formula, symmetry, functional, spectral reflectance R(λ) at 450 nm [%], spectral reflectance R(λ) at 550 nm [%], spectral reflectance R(λ) at 633 nm [%], spectral reflectance R(λ) at 650 nm [%]
Ta4AlC2As, "P-6m2, #187", DFT-r2SCAN, 47, 48, 50, 50